amorphous SiO$_{2}$/largely crystalline HfO$_{2}$ with an oxide layer of 3.6×10¹⁴ cations/cm², of which 50% are Ga and 50% are Sn by r2SCAN with HSE06's opening (remark: a learned potential made the glass; this method failed its lab check) → theoretical slab gap 4.222 eV
a-SiO$_{2}$/largely crystalline HfO$_{2}$ with a layer of (Sr,Sn)O$_{x}$, Sr:Sn = 75:25 by r2SCAN with HSE06's opening (remark: a learned potential made the glass) → theoretical slab gap 4.244 eV
a-SiO$_{2}$/largely crystalline HfO$_{2}$ with a layer of (Nb,Y)O$_{x}$, Nb:Y = 50:50 by r2SCAN with HSE06's opening (remark: a learned potential made the glass) → theoretical slab gap 4.392 eV
a-SiO$_{2}$/largely crystalline HfO$_{2}$ with a layer of (Dy,Sm)O$_{x}$, Dy:Sm = 50:50 by r2SCAN with HSE06's opening (remark: a learned potential made the glass; 4f levels left out) → theoretical slab gap 4.943 eV